orthorhombic InBaAs (Pnma, #62) | r2SCAN+rVV10 | 400–700 nm absorption cross section per volume of a sphere in water in the small-particle limit 11 μm²/μm³ | 700–1350 nm absorption cross section per volume of a sphere in water in the small-particle limit 3.7 μm²/μm³
amorphous GeAsS (atomic ratio Ge:As:S = 22:41:37) | r2SCAN+rVV10 (remark: a learned potential made the glass; this method failed its lab check; its conductivities tend to be low) | thermal conductivity (Allen-Feldman, 100 K) 0.158 W/(m·K) | thermal conductivity (Allen-Feldman, 150 K) 0.172 W/(m·K) | thermal conductivity (Allen-Feldman, 200 K) 0.179 W/(m·K) | thermal conductivity (Allen-Feldman, 250 K) 0.183 W/(m·K) | thermal conductivity (Allen-Feldman, 400 K) 0.187 W/(m·K) | thermal conductivity (Allen-Feldman, 500 K) 0.188 W/(m·K)
Sn3NO4F3 (R3), at 10 GPa | HSE06 | a-axis lattice constant 10.36 Å | cell length c 4.806 Å | ρ 5.475 g/cm3 | mean nearest-neighbour distance 1.768 Å | shortest O nearest-neighbour distance 1.236 Å | distance from O to its farthest first-shell neighbor 2.086 Å
cubic Pd$_{3}$V(1 1 1) surface (Pm$\bar{3}$m, #221), 8.9 Å thick film | PBEsol+DMFT | long-time d-shell moment in the paramagnet (maximum over sites) 2.543 μ_B | largest instantaneous d-electron local moment 2.897 μ_B
monoclinic YNaAs$_{2}$O$_{7}$ (C2, #5), +2% [100] uniaxial strain | PBEsol | strain energy 1.427 meV per atom | uniaxial tensile stress (negative in compression) 1.585 GPa
monoclinic C$_{18}$H$_{7}$F$_{5}$ (C2/c, #15) | HSE06 | theoretical band gap 2.50 eV
Bi(0001)–1L-WSi$_{2}$N$_{4}$ interface | r2SCAN+rVV10 with HSE06 band edges (remark: this method failed a lab check: a barrier's change between two contacts, against spectra) | Φ$_{Bn}$ 0.823 eV | Φ$_{Bp}$ 1.87 eV
orthorhombic Zr$_{3}$CAs(1 1 0) surface (Cmcm, #63), 13.3 Å thick film | r2SCAN+rVV10 | surface energy γ 2.54 J/m²